At the r2SCAN level, FeAg24Sn7 in Imm2 shows a total magnetic moment of 3.41 μB/formula unit.
At the r2SCAN level, Si12B13O24N13 in P-6 shows a magnetic moment of 0.00 μB per formula unit.